## Cu₄Zn₂TiGeS₈ in Pm
HSE06 results
volume of the conventional unit cell: 305.0 Å³
number of formula units Z: 1

## MoIr₂ in Pnma
MACE-MPA-0 (machine-learned potential) results
volume of the conventional unit cell (12 atoms): 177.3 Å³